Calculated properties

PBEsol predicts that Ge₂SnTe₄ (No. 12) has a formation energy from the elements of -0.10 eV/atom.
r2SCAN predicts that YRh2Zn (Fm-3m) has an ε2^inter(3 eV) of 11 and an ε2^inter(5 eV) of 6.1.
r²SCAN+U predicts that LiAgMnCl6 (P-31c) has a magnetization of 0.18 T.
HISS predicts that Ti₃Si (No. 223) (on the lattice of V3Si) has a wavenumber of the lowest-lying optical phonon at the Brillouin zone centre (negative if imaginary) of 209.6 cm^-1.
r²SCAN + spin-orbit coupling gives electron transport in MgHg₃Se₄ (No. 121) (remark: The undoped crystal's own electrons and holes change the coefficient by 10 μV/K or more up to 10¹⁸ per cm³ at 600 K and up to 10¹⁸ at 900 K, and the second set's often at heavier doping and lower temperature too. Those values hang on the gap, and on giving electrons and holes the same relaxation time. r2SCAN usually makes a gap too narrow. HSE06 gives these bands a gap of 0.69 eV) a S at carrier concentration 1e+18 cm⁻³ and T = 600 K of -176 μV/K and a S at carrier concentration 1e+19 cm⁻³ and T = 600 K of -90 μV/K.
r²SCAN+D3(BJ) gives Na₂ZrF₆ (No. 162) an ε∞ (isotropic average) of 2.043, a n∞ (orientational average) of 1.429 and an extraordinary minus ordinary refractive index of 0.004.
r2SCAN predicts that Zr₆Pb₂O(101) surface (No. 128) (outermost layer Zr, subsurface ZrPb) has a WF of 4.02 eV.
r2SCAN gives Y₃Mg₃Pd₂Ag (No. 189) an elastic modulus c11 of 93.7 GPa, an elastic modulus c12 of 54.2 GPa, an elastic modulus c13 of 63.9 GPa, an elastic modulus c33 of 87.7 GPa and an elastic modulus c44 of 27.1 GPa.